DFT results

* Ba2La4Al3Ti2WO18 (P1): HSE06 cell volume (60 atoms) 715.2 Å³
* Cd2ZnSSe2 (P3m1): HSE06 cell volume 154.9 Å³, number of atoms in the cell 6
* YAu2As2 (P-3m1): PBEsol cell volume 104.6 Å³, number of atoms in the cell 5
* HfMo2Si6 (C222): HSE06 cell volume 253.3 Å³, number of formula units Z 2, volume per atom 14.07 Å³
* Ba2Mn2Sb2O (P63/mmc): MACE-MPA-0 (machine-learned potential) cell volume 405.0 Å³, number of atoms in the cell 14
* Fe3Co3PdNi5 (Pmm2): EAM (force field) cell volume (Z = 1) 138.4 Å³
* ordered Ba2Se0.5S2.5 (Cm): PBEsol cell volume 571.8 Å³, number of atoms in the cell 20
* MgHg2S3 (Cmc2_1): PBEsol cell volume 586.4 Å³, number of formula units Z 4, volume per atom 24.43 Å³
* TaRuO4 (Pmn2_1): PBEsol cell volume 133.7 Å³, number of formula units Z 2
* NbMoSiC (P-6m2): PBE cell volume 107.8 Å³, number of formula units Z 2, volume per atom 13.48 Å³
* Mo3TlTe3 (P63/m): PET-OMat-S (machine-learned potential) cell volume (Z = 2) 378.6 Å³, volume per atom 27.04 Å³
* CuAsTe (C2/m): r2SCAN+rVV10 cell volume 295.3 Å³, number of formula units Z 4
* RbVN2 (Fd-3m): HSE06 cell volume (32 atoms) 552.1 Å³, volume per atom 17.25 Å³
* Ti2Ni5Pt (Cmcm): PBEsol cell volume 381.8 Å³, number of atoms in the cell 32, volume per atom 11.93 Å³
* BaEu3O4 (Pm-3m): MACE-MPA-0 (machine-learned potential) cell volume 144.7 Å³, number of formula units Z 1
* CuMg31Ti7NbN32 (P1): r2SCANh cell volume (72 atoms) 851.0 Å³, volume per atom 11.82 Å³
* zirconium silicon sulfide (P4/nmm): r2SCAN cell volume 102.6 Å³, number of atoms in the cell 6, volume per atom 17.10 Å³
* LaCu4Ti2TaO12 (P-1): r2SCAN+U cell volume 213.4 Å³, number of atoms in the cell 20
* Be2ZnP2 (P-3m1): r2SCAN cell volume 68.00 Å³, number of formula units Z 1, volume per atom 13.60 Å³
* ordered Sn1.5Si0.5C (P1): r2SCAN cell volume (6 atoms) 116.3 Å³
* Sr2CoAuC (P4/mmm): PBEsol cell volume (5 atoms) 104.7 Å³
* InAlPSb (Pmm2): PET-MAD-S 1.6 (machine-learned potential) cell volume 108.9 Å³, number of formula units Z 1
* CsLuF4 (Pmma): r2SCAN cell volume (12 atoms) 220.0 Å³, volume per atom 18.33 Å³
* Ti2Al2WRu3 (P4mm): r2SCAN cell volume (Z = 1) 114.7 Å³